At the HSE06 hybrid DFT level, Ti3WN4 [#221] shows a conventional cell volume (Z = 1) of 75.60 Å³ and a volume per atom of 9.450 Å³.